crystal & space group & functional & result \\
\hline
Pb$_{4}$Fe$_{3}$ScO$_{4}$(BO$_{3}$)$_{4}$ & #14 & r2SCAN+U+rVV10 & ρ 6.29 g cm⁻³; signed distance to the hull of all other phases (positive above) 4 meV per atom \\
Cu$_{4}$MgTa$_{3}$O$_{12}$ & #146 & r2SCAN+U & ρ 7.78 g cm⁻³; signed distance to the hull of all other phases (positive above) 75 meV per atom \\
BeHg2MgTe4 & I-4 & HSE06 & ρ 6.309 g cm⁻³; mean nearest-neighbour (NN) spacing 2.596 angstrom; lattice parameter along the a axis 6.285 angstrom; cell length c 12.59 angstrom; Be-site bond length averaged over the 4 nearest neighbours 2.460 angstrom \\
W$_{2}$MoN$_{3}$ & #123 & r²SCAN & ρ 12.20 g cm⁻³; signed distance to the hull of all other phases (positive above) 34 meV per atom; cohesive energy 6.46 eV per atom; DOS at the Fermi level 0.29 per eV per atom \\